Compound & Space group & Functional & Result \\
\hline
Ir$_2$Y$_4$Zn & R-3m, #166 & r²SCAN & energy above the convex hull 34 meV/atom; cohesive energy per atom 5.30 eV/atom; electronic DOS g(E$_F$) 0.67 per eV per atom; Sommerfeld parameter γ from the bare DOS at E$_F$ 11.13 mJ/(mol K²); crystallographic density D$_x$ 8.30 g cm⁻³; DFT+SOC formation energy -0.695 eV/atom \\
Ba2LuIrO6 & Fm-3m & r²SCAN & energy above the convex hull 0.0 meV/atom; cohesive energy per atom 5.89 eV/atom; electronic DOS g(E$_F$) 0.30 per eV per atom; Sommerfeld parameter γ from the bare DOS at E$_F$ 7.2 mJ/(mol K²); crystallographic density D$_x$ 8.62 g cm⁻³; DFT+SOC formation energy -2.650 eV/atom \\
AgAu$_2$Cd$_2$MgY$_3$ & Amm2, #38 & r²SCAN & energy above the convex hull 0.0 meV/atom; cohesive energy per atom 3.51 eV/atom; electronic DOS g(E$_F$) 0.72 per eV per atom; Sommerfeld parameter γ from the bare DOS at E$_F$ 15.21 mJ/(mol K²); crystallographic density D$_x$ 8.29 g cm⁻³; DFT+SOC formation energy -0.653 eV/atom \\
ordered IrGa$_{0.75}$Al$_{0.25}$ & P4/mmm, #123 & r²SCAN & energy above the convex hull 11 meV/atom; cohesive energy per atom 5.65 eV/atom; electronic DOS g(E$_F$) 0.25 per eV per atom; Sommerfeld parameter γ from the bare DOS at E$_F$ 1.16 mJ/(mol K²); crystallographic density D$_x$ 15.18 g cm⁻³; DFT+SOC formation energy -0.551 eV/atom \\
Y5Si2Se2 & Cmce & r²SCAN & energy above the convex hull 102 meV/atom; cohesive energy per atom 5.19 eV/atom; electronic DOS g(E$_F$) 0.63 per eV per atom; Sommerfeld parameter γ from the bare DOS at E$_F$ 13.23 mJ/(mol K²); crystallographic density D$_x$ 5.18 g cm⁻³ \\
Cl$_6$Cu$_2$Rb$_2$Tl & P-1, #2 & r2SCAN+U+rVV10 & energy above the convex hull 53 meV/atom; electronic DOS g(E$_F$) 0.23 per eV per atom; Sommerfeld parameter γ from the bare DOS at E$_F$ 5.9 mJ/(mol K²); crystallographic density D$_x$ 3.89 g cm⁻³; DFT+SOC formation energy -1.318 eV/atom \\
CuHgO$_4$Pb & Imma, #74 & r2SCAN+U & energy above the convex hull 34 meV/atom; electronic DOS g(E$_F$) 0.013 per eV per atom; Sommerfeld parameter γ from the bare DOS at E$_F$ 0.21 mJ/(mol K²); crystallographic density D$_x$ 9.22 g cm⁻³; DFT+SOC formation energy -0.754 eV/atom \\
Cs3Na2Sb4 & C2/m & r2SCAN+rVV10 & energy above the convex hull 10 meV/atom; cohesive energy per atom 2.33 eV/atom; electronic DOS g(E$_F$) 0.16 per eV per atom; Sommerfeld parameter γ from the bare DOS at E$_F$ 3.33 mJ/(mol K²); crystallographic density D$_x$ 4.15 g cm⁻³; DFT+SOC formation energy -0.583 eV/atom \\